Computed values

Ti4ZnSi7 in I-4m2, no. 119 was studied in r²SCAN, where its resistivity–mean free path product along the worst axis equals 60.5 ×10⁻¹⁶ Ω m². Within r²SCAN, Mg2GaAl2 in Cmmm is found to have a resistivity–mean free path product along the worst axis of 9.02 ×10⁻¹⁶ Ω m². Within r²SCAN, CaZrNi10 in Pmmm, no. 47 is found to have a resistivity–mean free path product along the worst axis of 15.3 ×10⁻¹⁶ Ω m² and a current spin polarisation P of 9 %. Within r²SCAN, CaLaPdGe2 in C2/m, no. 12 is found to have a resistivity–mean free path product along the worst axis of 59.6 ×10⁻¹⁶ Ω m². Ti4C2AsTe in P-6m2, no. 187 was studied in r²SCAN, where its resistivity–mean free path product along the worst axis equals 33.1 ×10⁻¹⁶ Ω m². HfZrFeGe2 in C2/m, no. 12 was studied in r²SCAN, where its resistivity–mean free path product along the worst axis equals 39.0 ×10⁻¹⁶ Ω m². Within r²SCAN, MgHf2Zr2 in C2/c is found to have a resistivity–mean free path product along the worst axis of 23.5 ×10⁻¹⁶ Ω m². Within r²SCAN, HfZr3As2P2 in P3m1, no. 156 is found to have a resistivity–mean free path product along the worst axis of 44.5 ×10⁻¹⁶ Ω m². Sr3Sn2Ge2 in Immm, no. 71 was studied in r²SCAN, where its resistivity–mean free path product along the worst axis equals 72.9 ×10⁻¹⁶ Ω m². Within r²SCAN, hexagonal ErSi2 is found to have a resistivity–mean free path product along the worst axis of 11.8 ×10⁻¹⁶ Ω m². La3PtCu in P-1, no. 2 was studied in r²SCAN, where its resistivity–mean free path product along the worst axis equals 43.3 ×10⁻¹⁶ Ω m² and its current spin polarisation P equals 18 %. Within r²SCAN, Pd2AsO6 in P42/mnm is found to have a resistivity–mean free path product along the worst axis of 57.9 ×10⁻¹⁶ Ω m². Within r²SCAN, Pd3Cu5 in Cmmm, no. 65 is found to have a resistivity–mean free path product along the worst axis of 10.2 ×10⁻¹⁶ Ω m². Within r²SCAN, Ba10Ge7O3 in P-6m2, no. 187 is found to have a resistivity–mean free path product along the worst axis of 146 ×10⁻¹⁶ Ω m². Hf4Pd15Au in P4/mmm, no. 123 was studied in r²SCAN, where its resistivity–mean free path product along the worst axis equals 62.3 ×10⁻¹⁶ Ω m². Y2InBi in Cmcm, no. 63 was studied in r²SCAN+rVV10, where its resistivity–mean free path product along the worst axis equals 79.9 ×10⁻¹⁶ Ω m². LaMg2Pt4Al in R-3m, no. 166 was studied in r²SCAN, where its resistivity–mean free path product along the worst axis equals 23.1 ×10⁻¹⁶ Ω m². Within r²SCAN, Ta4GeB2As in P-6m2 is found to have a resistivity–mean free path product along the worst axis of 25.9 ×10⁻¹⁶ Ω m². Sc2Rh2GaAl3 in Cm, no. 8 was studied in r²SCAN, where its resistivity–mean free path product along the worst axis equals 13.0 ×10⁻¹⁶ Ω m². Within r²SCAN+rVV10, SmAuBi2 in P4/nmm is found to have a resistivity–mean free path product along the worst axis of 29.6 ×10⁻¹⁶ Ω m². Within r²SCAN, NaCuMnSe2S in Cmcm, no. 63 is found to have a resistivity–mean free path product along the worst axis of 67.2 ×10⁻¹⁶ Ω m² and a current spin polarisation P of 73 %. Within r²SCAN, Zr6RhGa in R-3, no. 148 is found to have a resistivity–mean free path product along the worst axis of 14.9 ×10⁻¹⁶ Ω m². CaYZnIn in P4mm was studied in r²SCAN, where its resistivity–mean free path product along the worst axis equals 24.7 ×10⁻¹⁶ Ω m² and its current spin polarisation P equals -11 %. Within r²SCAN, NiRhAs6 in C2/m, no. 12 is found to have a resistivity–mean free path product along the worst axis of 41.5 ×10⁻¹⁶ Ω m².